r2SCAN predicts that ScCoSi2 [Cmcm] has a reflectance (450 nm) of 48 %, a reflectance (550 nm) of 46 %, a reflectance (633 nm) of 52 % and a reflectance (650 nm) of 54 %. r2SCAN+rVV10 predicts that K$_2$NaSb [P6$_3$/mmc] has an electrons per atom (filled shells, K 3p) of 6.0, a band centre from the valence band top (filled shells, K 3p) of -14.73 eV, an electrons per atom (filled shells, Sb 5s) of 1.8, a band centre from the valence band top (filled shells, Sb 5s) of -7.47 eV, an electrons per atom (filled shells, Sb 5p) of 4.8 and a band centre from the valence band top (filled shells, Sb 5p) of -0.56 eV. r2SCAN gives MgNi$_3$B$_2$ [P6$_4$22] a permittivity at 633 nm (ε1) of -5.9 and a permittivity at 633 nm (ε2) of 22. r2SCAN+rVV10 gives C8N4S3 [P21/c] a distance to the next valence band of 0.04 eV. r2SCAN gives Sr$_3$Ir$_2$O$_9$ [R$\bar{3}$c] a Neel temperature of 145 K, a mean field temperature of 312 K, a Curie Weiss temperature of -334 K, a magnon bandwidth of 55 meV and a slowest magnon speed of 17 km/s. vdW-DF2 predicts that a sheet of Hf2PtSe3Te3 [Cm] (1 layer) (remark: doubtful: the cells may differ in a second way, such as a distortion that only some of them made, so their differences needn't come from the stated change) has a theoretical band gap of 0.42 eV. r2SCAN predicts that YSc$_2$MgPd$_4$ [R$\bar{3}$m] has an absorption of a small sphere in water (400 to 700 nm) of 32 μm²/μm³ and an absorption of a small sphere in water (700 to 1350 nm) of 5.3 μm²/μm³. RPA@r2SCAN predicts that hafnium monosilicide [Cmcm] has a formation energy of -0.74 eV per atom. Measurements on HfSi (Pnma) find a formation enthalpy of -34 kcal/mol (298 K, listed as formation energy). r2SCAN predicts that dipotassium tetrafluoroberyllate [Pnma] has an energy above hull of 0.0 meV/atom, a cohesive energy of 4.61 eV/atom and a density of 2.70 g/cm³. HSE06 predicts that Cs7O2I3 [Cmmm] has a theoretical least direct gap of 1.98 eV. r2SCAN+U predicts that CuCrF$_5$ [C2/c] has a volume of 12.1 Å³ per atom. r2SCAN+rVV10 shifted to the HSE06 gap gives C$_{12}$H$_{20}$N$_4$O$_{12}$P$_4$ [P$\bar{1}$] an onset of direct absorption at 1 per μm of 5.06 eV, a theoretical onset above band gap of 0.13 eV, an onset of direct absorption at 10 per μm of 5.52 eV, a direct absorption at 589 nm of 0.00 per μm and an efficiency of an ideal solar cell 0.5 μm thick by direct absorption of 0.0 %.